crystal; symmetry; system; functional; remark; magnetization M [μB/atom]
MoTe2O7; P21/c; -; r²SCAN; -; 0.00
Ag3NiF7; C2/m; -; r²SCAN+U; -; 0.00
Bi3 K3 Np1 Se8; R-3m; -; r²SCAN+rVV10; -; 0.00
Ge2 Ir2 La1; P4/nmm; -; r²SCAN+rVV10; -; 0.00
Sr4CaMg; C2/c; -; r²SCAN; -; 0.03
Na2CaTa2Nb2O8; Amm2; -; r²SCAN; -; 0.00
Cu1 La2 Mn1 N1; P4/mmm; -; r²SCAN; -; 0.00
Al1 Cl6 In1 V1; P-31c; -; r²SCAN+U+rVV10; -; 0.00
Nb1 Ni8; -; (100) surface slab, ~11 Å thick ({110} of the parent cubic lattice), outermost Ni replaced by Co; r²SCAN; -; 0.62
vysotskite (palladium sulfide); -; -; r²SCAN; -; 0.00
B2 Hf1 N2 Nb2; R-3m; -; rev-vdW-DF2; -; 0.00
Co1 Pd2; Cmcm; uudd state; GGA-PBEsol; -; 0.00
Al1 Mn1 O6 Sc1 Y1; P31m; -; r²SCAN; the magnetic order is undecided; 0.13
C30H30CoN4O10; P-1; -; r²SCAN+rVV10; -; 0.04
Al1 Cu1 Zr4; I422; -; r²SCAN; -; 0.00
Nb3 Re2 Sn2; I4/mmm; -; r²SCAN; -; 0.00